{"formula": "Sc3ZrPd2", "sg": "P4/mmm", "xc": "PBEsol+DMFT", "Sommerfeld parameter γ [mJ/(mol K²)]": 15.606}
{"formula": "HfVSn2S8", "sg": "P3m1", "case": "+1% biaxial strain in the (0001) plane, other dimensions held", "xc": "PBEsol+DMFT", "Sommerfeld parameter γ [mJ/(mol K²)]": 62.36}
{"formula": "PbCu₇W₈O₃₂", "sg": "C2", "case": "element: Pb", "xc": "a learned potential, harmonic, at constant volume, without any electrons' part, on a structure that the potential relaxed and DFT didn't", "lattice specific heat Cv at 298 K (harmonic phonons, ML potential) [J/(mol K)]": 888}
{"formula": "epsilon-titanium hydride (TiH2)", "xc": "DFT-r2SCAN", "energy above the ground-state hull [meV/atom]": 0.0, "cohesive energy Ec [eV per atom]": 3.66, "density of states at the Fermi level [per eV per atom]": 0.29, "bare Sommerfeld coefficient [mJ/(mol K²)]": 2.01, "ρ [g/cc]": 3.89, "experimental value": "density 3.9 g/cm³ (tetragonal); TiH2 (phase not stated): cohesive energy 3.59 eV per atom, Sommerfeld coefficient 4.5 mJ/(mol K²)"}
{"formula": "TlPbZrTaO₆", "sg": "Aem2", "case": "element: Zr", "xc": "r2SCAN, harmonic", "ω_upper/ω_lower of the lowest phonon gap (r2SCAN, 1 if none)": 1.03, "r2SCAN ZPE [meV/atom]": 51.6, "harmonic vibrational entropy at 298 K from r2SCAN [J/(mol K)]": 278, "centroid of the Zr-projected phonon DOS calculated with r2SCAN [cm-1]": 213, "mean force constant of Zr (r2SCAN) [N/m]": 294, "one-dimensional root-mean-square displacement of zirconium at 0 K from r2SCAN [Å]": 0.0331}
{"formula": "TiCo₂Al₃", "sg": "P4/mmm", "xc": "PBEsol+DMFT", "Sommerfeld parameter γ [mJ/(mol K²)]": 10.122}
{"formula": "Mg₆Ni₂Sn", "sg": "Immm", "xc": "DFT-r2SCAN", "energy above the ground-state hull [meV/atom]": 58, "cohesive energy Ec [eV per atom]": 2.65, "density of states at the Fermi level [per eV per atom]": 0.41, "bare Sommerfeld coefficient [mJ/(mol K²)]": 8.82, "ρ [g/cc]": 3.69, "ΔEf with SOC [eV per atom]": -0.111}
{"formula": "BaAuGa₂", "sg": "R3̄m", "xc": "DFT-r2SCAN", "energy above the ground-state hull [meV/atom]": 98, "cohesive energy Ec [eV per atom]": 3.33, "density of states at the Fermi level [per eV per atom]": 0.68, "bare Sommerfeld coefficient [mJ/(mol K²)]": 6.44, "ρ [g/cc]": 7.70, "ΔEf with SOC [eV per atom]": -0.565}